First-principles data

When HfMnSe₄ (space group C2/m, no. 12) is calculated with r2SCAN+rVV10, the mean Hf-site bond distance (CN = 6) is 2.647 angstrom.